Simulation summary

MgZnS2 (#115) by r²SCAN -> unit cell volume 84.36 Å³, number of atoms in the cell 4